Crystal, Symmetry, Case, measured, Functional, Remark, Result
monoclinic Fe3YLa2Si6, C2/m, -, -, DFT-LDA, doubtful: it includes the strain energy of another functional's geometry, energy of mixing from LaFeSi2 and YFeSi2 in the R-3m structure 13.39 meV/atom
"fcc aluminum(111)/cubic beryllium sulfide (100) Schottky contact, coincidence cell 2", -, -, -, r2SCAN+rVV10 with HSE06 band edges, this method failed a lab check: a barrier's change between two metals on one substrate, electron barrier 1.97 eV; hole barrier 2.11 eV
monoclinic Sn3InNi, C2/m, -, -, r2SCAN meta-GGA, -, field gradient Vzz (Ni) 0.40 ×10²¹ V/m²; field gradient's asymmetry (Ni) 0.79; quadrupole coupling size (Ni) 1.57 MHz; highest NQR line (Ni) 0.861 MHz; field gradient Vzz (In) 11.7 ×10²¹ V/m²; field gradient's asymmetry (In) 0.84
(3-2-12) rhombohedral MgCa6O7 surface, R-3, -, -, r2SCAN meta-GGA, -, surface ionization energy 4.3 eV
trigonal GaMnInCl6, P312, "spin-polarized, FM", -, mBEEF, -, formation energy -1.3 eV/atom
tetragonal Ag4Ta, I4/m, -, -, DFT (PBEsol), -, volume 17 Å³/atom
cubic BN, F-43m, sheared by +0.75% between the [110] and [001] axes, "unstrained BN (cubic, F-43m): thermal conductivity 6 W/(cm K), or 600 W/(m K) (polycrystal)", r2SCAN meta-GGA, -, lowest optical phonon at the zone centre (negative if imaginary) 1030 cm⁻¹; mean lattice thermal conductivity at 300 K 815.2 W/(m K); mean lattice thermal conductivity at 300 K with a single isotope of each element 1822 W/(m K)
(11-20) trigonal NiCo3Ru2 surface, P3m1, thickness t = 7.8 Å, -, HSEsol, "doubtful: the cells may be in different spin or electronic states, so their differences needn't come from the stated change", net magnetic moment 1.4 μB/atom
MoWRu2Ni4Si10, C2, -, -, MACE-MPA-0 (machine-learned potential), -, volume 14 Å³/atom
Pb2OF2, P42/nmc, -, -, r2SCAN meta-GGA, -, highest phonon frequency 495 cm-1; highest longitudinal phonon frequency at gamma 494 cm-1; mean phonon frequency 178 cm-1; Debye temperature of the mean phonon frequency 342 K; widest phonon gap 0 cm-1; zero point energy 33.2 meV/atom
monoclinic Pt2YGe3, C2/m, -, -, r2SCAN meta-GGA, -, calculated band gap with spin-orbit coupling 0.00 eV
hexagonal Sn2GaTi6, P-62m, -, -, r2SCAN meta-GGA, -, resistivity times mean free path along worst axis 46.9 ×10⁻¹⁶ Ω m²
tetragonal Fe7MnN2, I4/mmm, -, -, DFT-LDA, -, density of states within about 0.4 eV of the Fermi level 0.956 states/eV per atom; spin polarisation near the Fermi level -46.72 %; largest spin moment on one atom 3.021 μB
monoclinic Rh2Ni2TiHf2As4, Pm, -, -, r2SCAN meta-GGA, -, "electrons per atom (filled shells, Hf 5d) 3.1; band centre from the Fermi level (filled shells, Hf 5d) -3.09 eV; electrons per atom (filled shells, Ti 3d) 3.0; band centre from the Fermi level (filled shells, Ti 3d) -2.01 eV; electrons per atom (filled shells, Ni 3d) 8.9; band centre from the Fermi level (filled shells, Ni 3d) -2.21 eV"
tetragonal Pt14CrTa, P4/mmm, -, -, r2SCAN meta-GGA, -, states at the Fermi level per eV per atom of its element (Ta 5d) 0.28; states at the Fermi level per eV per atom of its element (Cr 3d) 0.82; states at the Fermi level per eV per atom of its element (Pt 5d) 0.95
orthorhombic Al3HfSc2, Imma, -, -, r2SCAN meta-GGA, -, "sizes of spin moments (with spin-orbit coupling, Sc) 0.24 μB; net spin moment (with spin-orbit coupling) 0.75 μB per formula unit"
SrLaGa2, P21/m, -, -, r2SCAN meta-GGA, -, elastic constant (C11) 60.4 GPa; elastic constant (C12) 20.3 GPa; elastic constant (C13) 27.4 GPa; elastic constant (C22) 87.4 GPa; elastic constant (C23) 22.6 GPa; elastic constant (C33) 71.5 GPa
F-43m GaN(110) on P42/mnm SnO2(110), -, -, -, r2SCAN+rVV10 with HSE06 band edges, -, valence offset (film less substrate) 2.21 eV; conduction offset (film less substrate) 2.36 eV
hexagonal In3RhCa3Ge2, P-62m, -, -, r2SCAN meta-GGA, -, formation energy -0.7 eV/atom
monoclinic NbAlO4, -, -, -, r2SCAN meta-GGA, -, band gap's slope at 300 K (by vibrations at a fixed lattice) -0.51 meV/K; band gap's zero point shift (by vibrations at a fixed lattice) -654 meV; band gap's shift at 300 K (by vibrations at a fixed lattice) -727 meV
tetragonal Ru4YP2, P42/mnm, -, -, r2SCAN meta-GGA, -, absorption of a small sphere in water (400 to 700 nm) 11 μm²/μm³; absorption of a small sphere in water (700 to 1350 nm) 3.6 μm²/μm³
C7H12O10SZn, Cc, -, -, r2SCAN+rVV10, -, quadrupole coupling size (S) 5.05 MHz; highest NQR line (S) 2.53 MHz
orthorhombic UNa2TeO7, Ama2, -, -, r2SCAN meta-GGA, -, rms displacement along one axis at 0 K (Na) 0.073 Å; rms displacement along one axis at 0 K (U) 0.027 Å; rms displacement along one axis at 0 K (Te) 0.028 Å; rms displacement along one axis at 0 K (O) 0.060 Å
tetragonal SnGa6Zn, P4/mmm, -, -, r2SCAN meta-GGA, -, absorption of a small sphere in water (400 to 700 nm) 2.2 μm²/μm³; absorption of a small sphere in water (700 to 1350 nm) 0.72 μm²/μm³